DFT results

K2HgSiS4 (space group No. 5) | r²SCAN+rVV10 shifted to the HSE06 gap | onset of direct absorption at 1 per μm 3.74 eV | theoretical onset above band gap 0.51 eV | onset of direct absorption at 10 per μm 4.09 eV | direct absorption at 589 nm 0.00 per μm | efficiency of an ideal solar cell 0.5 μm thick by direct absorption 0.4 %
Na3ScCr2S6 (space group No. 12) | r²SCAN shifted to the HSE06 gap | onset of direct absorption at 1 per μm 2.85 eV | theoretical onset above band gap 0.18 eV | onset of direct absorption at 10 per μm 2.96 eV | direct absorption at 589 nm 0.00 per μm | efficiency of an ideal solar cell 0.5 μm thick by direct absorption 5.8 %